First-principles data

AM05 gives B1 Fe1 (Pnma) a magnetic moment of 1.10 μB/formula unit.
r2SCAN predicts that RbK3(TeO3)2 (P-3) has a magnetic moment of 0.00 μB/formula unit.
r2SCAN predicts that Ca1 Mn1 O6 Si2 (C2) has a magnetic moment of 0.00 μB/formula unit.
r2SCAN predicts that Bi2 Ca1 Hf3 Pt4 Sc2 Sn3 Te1 (P-4m2) has a magnetic moment of 0.00 μB/formula unit.